Computed values

- TiCoCuAl (F-43m), Zn substituting for Cu, 1 in 8: DFT (r2SCAN) energy of substitution 0.10 eV
- ε-indium(II) selenide, point defect Cd_Se (site 1 of 2), substituted fraction x = 1/16: rVV10 (remark: doubtful) energy of substitution 1.97 eV